DFT results

Within r²SCAN, Mg₄P₆N₁₂S [I4̄3m] is found to have a net moment of 0.00 μB per formula unit.
MnCo₃Ni₁₂ [P4/mmm] was studied in GGA-PBEsol (remark: another spin order may be lower), where its net moment equals 16.15 μB per formula unit.
KVN2 [Cmce] was studied in r²SCAN, where its net moment equals 0.00 μB per formula unit.
Within r2SCAN+U, LiZnNiF₆ [Pc] (remark: the magnetic order is undecided) is found to have a net moment of 0.00 μB per formula unit.
AgGaGeSiP₄ [I4̄] was studied in r²SCAN, where its net moment equals 0.00 μB per formula unit.
Within BEEF-vdW, MnTe2 [P-3m1] is found to have a net moment of 3.11 μB per formula unit.
Within r²SCAN, Zr₂MnTi₃Nb₃Au₃ [Cmm2] (remark: another spin order may be lower) is found to have a net moment of 2.37 μB per formula unit.
Within rVV10, RuF₂Cl₂ [Cmmm] (remark: not the ground state) is found to have a net moment of 2.0 μB per formula unit.